PBEsol+DMFT predicts that Cu1 Mg2 Ru1 (#123) (+3% (110) biaxial strain) has an electronic heat capacity coefficient γ of 5.508 mJ/(mol K²).

PBEsol+DMFT predicts that NbRu4Co3 (Cmm2) (at 1.5 GPa) has an electronic heat capacity coefficient γ of 30.112 mJ/(mol K²).

PBEsol+DMFT gives Co2 Ir1 Zr3 (#164) (in the Ti3IrCo2 lattice) an electronic heat capacity coefficient γ of 17.310 mJ/(mol K²).

PBEsol+DMFT predicts that Pd4CuGa (C2/m) has an electronic heat capacity coefficient γ of 4.302 mJ/(mol K²).

PBEsol+DMFT predicts that B2 La1 Ru3 (#191) has an electronic heat capacity coefficient γ of 9.486 mJ/(mol K²).

PBEsol+DMFT predicts that a (100) film of Hf1 O1 Ti2 (thickness t ≈ 9 Å (ordered-cell indices), Ge substitution at the outermost Ti sites) has an electronic heat capacity coefficient γ of 7.040 mJ/(mol K²).

PBEsol+DMFT predicts that Al6 Co1 Ru5 (#65) has an electronic heat capacity coefficient γ of 25.52 mJ/(mol K²).

PBEsol+DMFT gives C1 Cr2 Pt1 W1 (#123) an electronic heat capacity coefficient γ of 20.840 mJ/(mol K²).

PBEsol+DMFT gives W4V2CN (P-3m1) an electronic heat capacity coefficient γ of 18.112 mJ/(mol K²).

PBEsol+DMFT predicts that Co1 Cu1 Lu1 P2 (#119) has an electronic heat capacity coefficient γ of 4.280 mJ/(mol K²).

PBEsol+DMFT predicts that Al3 Co2 (#164) (+1% (11-20) biaxial strain) has an electronic heat capacity coefficient γ of 13.725 mJ/(mol K²).

PBEsol+DMFT gives Co1 Nb1 V4 (#216) an electronic heat capacity coefficient γ of 25.674 mJ/(mol K²).

PBEsol+DMFT gives 1T-PdSe2 (P-3m1) (+1.2% uniaxial strain along [0001]) an electronic heat capacity coefficient γ of 3.093 mJ/(mol K²).

PBEsol+DMFT gives LiCoN (Pmn21) an electronic heat capacity coefficient γ of 5.565 mJ/(mol K²).

PBEsol+DMFT gives rhodium (Rh) (#166) an electronic heat capacity coefficient γ of 4.509 mJ/(mol K²). When Rh (Fm-3m) is measured, the Sommerfeld coefficient is 4.9 mJ/(mol K²) (from 1.2 to 2.0 K data).

PBEsol+DMFT predicts that Ni2Ga2Pb (P-3m1) has an electronic heat capacity coefficient γ of 3.665 mJ/(mol K²).